| Formula | Space group | Method | Bulk modulus K [GPa] |
|---|---|---|---|
| Ni$_{2}$Fe$_{2}$O$_{3}$(TeO$_{3}$)$_{2}$ | #150 | r²SCAN+U+rVV10 | 55 |
| Ca$_{2}$ZrF$_{8}$ | #121 | DFT-r2SCAN | 91 |
| IrPd11Au4Sn13Sb3 | P3m1 | DFT (LDA) | 127 |
| LaZnFeTiO$_{6}$ | #7 | r²SCAN+U | 137 |